First-principles data

With r2SCAN+rVV10, we obtain for a-GeSiTe (atomic ratio Ge:Si:Te = 23:37:40) (remark: a learned potential made the glass) a vibrational entropy at 300 K of 4.33 k_B per atom and a zero-point energy of 35.4 meV/atom. Calculations on ordered Mg$_{2}$RhGa$_{0.5}$Al$_{0.5}$ [P$\bar{6}$m2, #187] with r2SCAN yield an energy above hull of 62 meV/atom, a cohesive energy of 3.52 eV/atom, a states at Fermi level of 0.58 per eV per atom, an unenhanced Sommerfeld coefficient of 5.44 mJ/(mol K²) and a density of 4.74 g/cm³. With r2SCAN, we obtain for Cu2ZnSiTe2Se2 [Fmm2] an isochoric heat capacity (50 K) of 72.8 J/(mol K), an isochoric heat capacity (100 K) of 133.6 J/(mol K), an isochoric heat capacity (200 K) of 176.0 J/(mol K), an isochoric heat capacity (298 K) of 188.0 J/(mol K), an isochoric heat capacity (600 K) of 196.8 J/(mol K) and an isochoric heat capacity (1000 K) of 198.4 J/(mol K). Calculations on B$_{2}$CrO$_{6}$Y [R$\bar{3}$, #148] with r2SCAN+U yield a vibrational entropy (50 K) of 6 J/(mol K), a vibrational entropy (100 K) of 28 J/(mol K), a vibrational entropy (200 K) of 86 J/(mol K), a vibrational entropy (298 K) of 140 J/(mol K), a vibrational entropy (600 K) of 269 J/(mol K) and a vibrational entropy (1000 K) of 383 J/(mol K). With r2SCAN+U, we obtain for IrMnO$_{4}$ [P2$_{1}$/c, #14] an energy above hull of 13 meV/atom, a states at Fermi level of 0.08 per eV per atom, an unenhanced Sommerfeld coefficient of 1.20 mJ/(mol K²), a density of 8.62 g/cm³ and a formation energy with spin-orbit coupling of -1.443 eV/atom. Calculations on AlAu$_{2}$GaY [P4/nmm, #129] with r2SCAN yield an energy above hull of 0.0 meV/atom, a cohesive energy of 4.22 eV/atom, a states at Fermi level of 0.42 per eV per atom, an unenhanced Sommerfeld coefficient of 4.90 mJ/(mol K²), a density of 9.86 g/cm³ and a formation energy with spin-orbit coupling of -0.768 eV/atom. With r2SCAN, we obtain for Pd$_{9}$SbZn$_{2}$ [P4/mmm, #123] an energy above hull of 55 meV/atom, a cohesive energy of 3.88 eV/atom, a states at Fermi level of 0.83 per eV per atom, an unenhanced Sommerfeld coefficient of 23.6 mJ/(mol K²), a density of 11.09 g/cm³ and a formation energy with spin-orbit coupling of -0.339 eV/atom. Calculations on Al$_{2}$Cr$_{3}$V [P4mm, #99] with r2SCAN yield a cohesive energy of 3.89 eV/atom, a states at Fermi level of 0.46 per eV per atom, an unenhanced Sommerfeld coefficient of 6.54 mJ/(mol K²) and a density of 5.29 g/cm³.